First-principles data

Task: estimate the HSE06 result for Ni$_{2}$RbSe$_{3}$ (R$\bar{3}$m).
Answer: calculated direct band gap 1.08 eV

Q: What does r²SCAN give for SrAlGeF (P3m1)?
A: The K$_{0}$ is 59 GPa.